Calculated properties

1. AgAsSe2 (P3m1): r2SCAN+rVV10 me* 0.17 mₑ
2. Tl2InUI6 (R3): r2SCAN+U me* 1.30 mₑ
3. SrZnOSe (Cmc2_1): DFT (r2SCAN) me* 0.25 mₑ
4. C13H10N4O5 (C2), pressure: 0.5 GPa: HSE06+D3(BJ) (remark: doubtful: the k-points may have missed a band edge, or a crossing of bands) me* 3.65 mₑ
5. SNF3 (Pnma), pressure: 6 GPa: rev-vdW-DF2 me* 0.76 mₑ
6. Sr4BiAsO (I4mm): r2SCAN+rVV10 me* 0.29 mₑ
7. Sb2S3 (R-3c), pressure: 0.5 GPa: DFT-PBEsol (remark: doubtful: it relaxed to a cell whose proportions differ from the given one's by over 8%) me* 0.20 mₑ
8. Na3La2CeTe6 (C2/m): r2SCAN+rVV10 me* 15.00 mₑ